[r2SCAN on a learned potential's paths] NiMo2B2 [#71], interstitial boron diffusion, path: the easiest: migration energy = 1.15 eV
[SOGGA] Ga4Sr3 [#71]: computed band gap = 0.0 eV